First-principles data

Crystal & Space group & System & Theory & Remark & Result \\
\hline
InGaZnO4 & P2/m & N-vacancy pair (NO–VIn), compositionally ordered alloy & HSE06 & N_O–v_In(+4) may not be converged; N_O(+4) may not be converged; the host may rearrange around v_In(0) & binding energy (positive if they attract) (N_O(+4) + v_In(0) → N_O–v_In(+4)) 5.46 eV \\
4H-SiC & - & B-P pair (BC–PSi) & r2SCAN & - & binding energy (positive if they attract) (B_C(0) + P_Si(+1) → B_C–P_Si(+1)) 0.77 eV; binding energy (positive if they attract) (B_C(-1) + P_Si(+1) → B_C–P_Si(0)) 1.21 eV \\
2H-WS2 & - & C-O pair (CS–OS) & r2SCAN & C_S–O_S(-1) has its parts in two layers & binding energy (positive if they attract) (C_S(-1) + O_S(0) → C_S–O_S(-1)) -0.02 eV \\
cubic In2O3 & - & F-Sn pair (FO–SnIn) & HSE06 & - & binding energy (positive if they attract) (F_O(+1) + Sn_In(+1) → F_O–Sn_In(+2)) -0.60 eV \\
BN & F-43m & Be on B's site next to a vacancy of N & HSE06 & v_N can rearrange into a lower defect & binding energy (positive if they attract) (Be_B(-1) + v_N(+3) → Be_B–v_N(+2)) 2.52 eV; binding energy (positive if they attract) (Be_B(-1) + v_N(+2) → Be_B–v_N(+1)) 1.98 eV; binding energy (positive if they attract) (Be_B(-1) + v_N(+1) → Be_B–v_N(0)) 1.43 eV; binding energy (positive if they attract) (Be_B(-1) + v_N(0) → Be_B–v_N(-1)) 0.90 eV \\
hexagonal La2O3 & P-3m1 & Si-O pair (Si_La–O_i) & PBE0 & the host may rearrange around Si_La–O_i(-3) & binding energy (positive if they attract) (Si_La(-1) + O_i(-2) → Si_La–O_i(-3)) 0.56 eV \\
2H-MoS2 & P63/mmc & Se on S's site next to a vacancy of Mo & r2SCAN & Se_S–v_Mo(-3) may not be converged; v_Mo(-3) may not be converged & binding energy (positive if they attract) (Se_S(0) + v_Mo(-3) → Se_S–v_Mo(-3)) 0.16 eV \\
monoclinic HfO2 & - & Nb-Zr pair (NbHf–ZrHf) & r2SCAN & - & binding energy (positive if they attract) (Nb_Hf(+1) + Zr_Hf(0) → Nb_Hf–Zr_Hf(+1)) 0.01 eV; binding energy (positive if they attract) (Nb_Hf(0) + Zr_Hf(0) → Nb_Hf–Zr_Hf(0)) 0.01 eV; binding energy (positive if they attract) (Nb_Hf(-1) + Zr_Hf(0) → Nb_Hf–Zr_Hf(-1)) 0.03 eV \\
alpha-quartz GeO2 & P3_121 & N-Si pair (NO–SiGe) & PBE0 & the host may rearrange around N_O–Si_Ge(+2); the host may rearrange around N_O(+2) & binding energy (positive if they attract) (N_O(+2) + Si_Ge(0) → N_O–Si_Ge(+2)) -0.17 eV \\
GaN & - & B-Fe pair (BGa–FeGa) & HSE06 & - & binding energy (positive if they attract) (Fermi level at the valence band's top) 0.22 eV; binding energy (positive if they attract) (Fermi level at mid-gap) 0.03 eV; binding energy (positive if they attract) (Fermi level at the conduction band's bottom) 0.19 eV; binding energy (positive if they attract) (between neutral defects) 0.03 eV \\
monoclinic Ga2O3 & - & vacancy-H pair (V_O–H_i) & HSE06 & - & binding energy (positive if they attract) (Fermi level at the host's own trapped hole's level) -0.51 eV; binding energy (positive if they attract) (Fermi level at mid-gap) -0.51 eV \\
Si & - & Au-N pair (AuSi–NSi) & HSE06 & - & binding energy (positive if they attract) (Fermi level at the valence band's top) 1.25 eV; binding energy (positive if they attract) (Fermi level at mid-gap) 1.72 eV; binding energy (positive if they attract) (Fermi level at the conduction band's bottom) 1.43 eV; binding energy (positive if they attract) (between neutral defects) 1.72 eV \\
α-Al2O3 & R-3c & Hf on Al's site next to La on Al's site & HSE06 & some electrons of Hf_Al–La_Al(-2) may be the host's own; the host may rearrange around Hf_Al–La_Al(-2); some electrons of Hf_Al(-2) may be the host's own & binding energy (positive if they attract) (Fermi level at the conduction band's bottom) 0.78 eV \\
wurtzite AlN & P63mc & Be on Al's site next to Ga on Al's site & HSE06 & - & binding energy (positive if they attract) (Fermi level at the valence band's top) 0.02 eV; binding energy (positive if they attract) (Fermi level at mid-gap) 0.03 eV; binding energy (positive if they attract) (Fermi level at the conduction band's bottom) 0.03 eV; binding energy (positive if they attract) (between neutral defects) 0.02 eV \\
monoclinic ZrO2 & P2_1/c & Cl-Ge pair (ClO–GeZr) & HSE06 & Cl_O–Ge_Zr(+5) may not be converged; the host may rearrange around Cl_O–Ge_Zr(+5); the host may rearrange around Cl_O(+3) & binding energy (positive if they attract) (Fermi level at the host's own trapped hole's level) 1.05 eV \\
rutile SnO2 & P4_2/mnm & Ga-N pair (GaSn–NO) & r2SCAN & - & binding energy (positive if they attract) (Ga_Sn(-1) + N_O(0) → Ga_Sn–N_O(-1)) 0.11 eV \\
Ge & - & C-P pair (CGe–PGe) & HSE06 & - & binding energy (positive if they attract) (C_Ge(0) + P_Ge(+1) → C_Ge–P_Ge(+1)) -0.46 eV; binding energy (positive if they attract) (C_Ge(0) + P_Ge(+1) + e⁻ → C_Ge–P_Ge(0)) -0.13 eV; binding energy (positive if they attract) (C_Ge(0) + P_Ge(+1) + 2 e⁻ → C_Ge–P_Ge(-1)) 0.06 eV \\
cubic Sc2O3 & Ia-3 & Mg on Sc's site next to a vacancy of Sc & HSE06 & Mg_Sc–v_Sc(-4) may not be converged & binding energy (positive if they attract) (Fermi level at mid-gap) -0.84 eV; binding energy (positive if they attract) (Fermi level at the conduction band's bottom) -0.84 eV \\
diamond (C) & - & P-C pair (P_C–C_i) & HSE06 & P_C–C_i(+1) is lower with its parts further apart & binding energy (positive if they attract) (P_C(+1) + C_i(0) → P_C–C_i(+1)) 1.02 eV \\
HfZrO4 & Pc & Sc-Si pair (ScHf–SiHf), compositionally ordered alloy & PBE0 & some electrons of Sc_Hf–Si_Hf(-2) may be the host's own & binding energy (positive if they attract) (Sc_Hf(-1) + Si_Hf(-1) → Sc_Hf–Si_Hf(-2)) 0.05 eV \\
HfSiO4 & I4_1/amd & Al-F pair (AlSi–FO) & r2SCAN & Al_Si–F_O(-2) has rearranged away from the named sites; the host may rearrange around Al_Si–F_O(-2); the host may rearrange around F_O(-1) & binding energy (positive if they attract) (Al_Si(-1) + F_O(-1) → Al_Si–F_O(-2)) -0.71 eV \\
ZnO & - & Sn-H pair (Sn_Zn–H_i) & HSE06 & - & binding energy (positive if they attract) (Sn_Zn(+1) + H_i(+1) + e⁻ → Sn_Zn–H_i(+1)) 0.91 eV \\